Computed values

Calculations on rock-salt hafnium(III) nitride with DFT (r2SCAN) yield a cell volume V (Z = 4) of 91.82 Å³. Calculations on NbMoGa6 in P4/mmm with DFT-PBEsol yield a cell volume V (8 atoms) of 120.9 Å³ and a volume per atom of 15.12 Å³.